NbB₂ (I4₁/amd) was studied in PBEsol, where its unit-cell volume (12 atoms) equals 109.0 Å³ and its volume per atom equals 9.080 Å³.
Ni₃GeTe₂ (P6₃/mmc) was studied in rev-vdW-DF2, where its unit-cell volume (12 atoms) equals 217.8 Å³ and its volume per atom equals 18.15 Å³.
Ga₄AlN₅ (I-4) was studied in r²SCANh, where its unit-cell volume equals 222.0 Å³ and its number of atoms in the cell equals 20.
Within r2SCAN, Ga-I is found to have a unit-cell volume of 153.5 Å³ and a number of atoms in the cell of 8.
Cd₅Hg₂Te₇ (R3m) was studied in PBEsol, where its unit-cell volume (hexagonal axes, Z = 3) equals 1442 Å³.
Mg₂AsP₃ (C2) was studied in HSE06, where its unit-cell volume (12 atoms) equals 265.3 Å³.
Within PBEsol, In₃Ga₅Sb₈ (R3m) is found to have a unit-cell volume (hexagonal axes) of 1480 Å³ and a number of formula units Z of 3.
B2 ScRu (Pm-3m) was studied in revPBE+D3, where its unit-cell volume (Z = 1) equals 31.32 Å³.